Calculated properties

r2SCAN+rVV10 gives Al$_{2}$Se$_{2}$S (No. 109) a constant-volume specific heat capacity at 298 K of 0.449 J/(g K).
r2SCAN gives LiBaB3S6 (Cc) a constant-volume specific heat capacity at 298 K of 0.570 J/(g K).
r2SCAN+U predicts that HfV2O6 (C2/m) has a constant-volume specific heat capacity at 298 K of 0.436 J/(g K).
r2SCAN+rVV10 predicts that CuAlSnSe$_{4}$ (No. 82) has a constant-volume specific heat capacity at 298 K of 0.311 J/(g K).
r2SCAN gives CsC$_{2}$N$_{5}$ (No. 15) a constant-volume specific heat capacity at 298 K of 0.510 J/(g K).
r2SCAN gives K$_{2}$AgF$_{4}$ (No. 14) a constant-volume specific heat capacity at 298 K of 0.610 J/(g K).
r2SCAN+U predicts that Ba$_{3}$CoSn$_{2}$O$_{9}$ (No. 164) has a constant-volume specific heat capacity at 298 K of 0.368 J/(g K).
r2SCAN+rVV10 predicts that Ba$_{2}$TeS (No. 194) has a constant-volume specific heat capacity at 298 K of 0.224 J/(g K).
r2SCAN predicts that BiCuO3 (P21/c) has a constant-volume specific heat capacity at 298 K of 0.307 J/(g K).
r2SCAN predicts that kononovite (NaMg(SO$_{4}$)F) has a constant-volume specific heat capacity at 298 K of 0.849 J/(g K).
r2SCAN predicts that ErPtSb (F-43m) has a constant-volume specific heat capacity at 298 K of 0.150 J/(g K).
r2SCAN+U gives CsFe$_{3}$(SeO$_{3}$)$_{2}$F$_{6}$ (No. 164) a constant-volume specific heat capacity at 298 K of 0.538 J/(g K).